DFT results

- AgCd2AlS4 [I-42m]: r²SCAN specific heat at 300 K 0.371 J/(g K)
- Cu4O3 [I41/amd]: r²SCAN specific heat at 300 K 0.466 J/(g K)